Calculated properties

Task: estimate the r2SCAN+rVV10 with HSE06 band edges result for R-3m RbNdO2(0001) on R-3m KLaO2(0001), fit 3 (remark: 4f levels left out).
Answer: band offset VBM(film) − VBM(substrate) -0.178 eV and band offset CBM(film) − CBM(substrate) -0.519 eV

Q: What does r2SCAN+rVV10 with HSE06 band edges give for Fm-3m BaO(100) on Fm-3m RbH(100)?
A: The band offset VBM(film) − VBM(substrate) is 0.537 eV and the band offset CBM(film) − CBM(substrate) is -0.138 eV.

Task: estimate the r2SCAN+rVV10 with HSE06 band edges result for the cubic SrS(100)/orthorhombic SrCaSn(001) heterojunction.
Answer: band offset VBM(film) − VBM(substrate) -3.12 eV and band offset CBM(film) − CBM(substrate) -0.320 eV

Task: estimate the r2SCAN+rVV10 with HSE06 band edges result for the cubic SiC2N4(110)/cubic Ag2O(110) heterojunction.
Answer: band offset VBM(film) − VBM(substrate) -0.77 eV and band offset CBM(film) − CBM(substrate) 3.76 eV

Task: estimate the r2SCAN+rVV10 with HSE06 band edges result for the cubic PbSe(100)/tetragonal CaHCl(001) heterojunction.
Answer: band offset VBM(film) − VBM(substrate) 2.83 eV and band offset CBM(film) − CBM(substrate) -1.78 eV

Task: estimate the r2SCAN+rVV10 with HSE06 band edges result for the hexagonal BN(0001)/trigonal SnS2(0001) heterojunction.
Answer: band offset VBM(film) − VBM(substrate) 0.826 eV and band offset CBM(film) − CBM(substrate) 4.06 eV

Task: estimate the r2SCAN+rVV10 with HSE06 band edges result for the cubic CdS(110)/hexagonal CaIn2P2(10-10) heterojunction.
Answer: band offset VBM(film) − VBM(substrate) -2.45 eV and band offset CBM(film) − CBM(substrate) -1.48 eV

Q: What does r2SCAN+rVV10 with HSE06 band edges give for the cubic GaAs(110)/mullite-type Bi2Al4O9(100) heterojunction, lattice match 2?
A: The band offset VBM(film) − VBM(substrate) is 2.38 eV and the band offset CBM(film) − CBM(substrate) is -0.177 eV.

Task: estimate the r2SCAN+rVV10 with HSE06 band edges result for the orthorhombic GeSe(100)/tetragonal Rb2HgO2(110) heterojunction.
Answer: band offset VBM(film) − VBM(substrate) 2.51 eV and band offset CBM(film) − CBM(substrate) 0.452 eV

Experiment gives the interface of Ge with PbTe a valence band offset of 0.35 eV (in size, (110) face, amorphous Ge overlayer, staggered gaps, photoemission).
Task: estimate the r2SCAN+rVV10 with dielectric-dependent hybrid r2SCAN band edges result for the cubic PbTe(100)/cubic Ge(100) heterojunction (remark: this method missed its lab check).
Answer: band offset VBM(film) − VBM(substrate) -0.80 eV and band offset CBM(film) − CBM(substrate) -1.00 eV

Q: What does r2SCAN+rVV10 with HSE06 band edges give for the rhombohedral ScAlCO(01-12)/cubic BaS(100) heterojunction?
A: The band offset VBM(film) − VBM(substrate) is 2.16 eV and the band offset CBM(film) − CBM(substrate) is 0.260 eV.

Q: What does HSE06 give for the chalcopyrite CuInTe2(110)/chalcopyrite AgGaTe2(110) heterojunction (remark: not checked against measurements)?
A: The band offset VBM(film) − VBM(substrate) is 0.19 eV and the band offset CBM(film) − CBM(substrate) is -0.04 eV.

Q: What does r2SCAN+rVV10 with HSE06 band edges give for the cubic CdTe(111)B/trigonal GaPO4(0001) heterojunction?
A: The band offset VBM(film) − VBM(substrate) is 3.85 eV and the band offset CBM(film) − CBM(substrate) is -1.58 eV.